First-principles data

hexagonal SrYSi₄N₇ (P6₃mc), neutral vacancy on the silicon sublattice, site 2a at 0 0 0.45, Si-rich | r2SCAN meta-GGA | change in total magnetic moment: 0.0 Bohr magnetons
tetragonal MgGa₂SiN₄ (I-42m), neutral vacancy on the silicon sublattice, Si-rich | r2SCAN meta-GGA (remark: ends as another defect, in which one N atom has moved into the empty site) | change in total magnetic moment: 0.0 Bohr magnetons